Simulation summary

[r²SCAN] NbP (niobium phosphide) [No. 109]: cell volume (8 atoms) = 128.9 Å³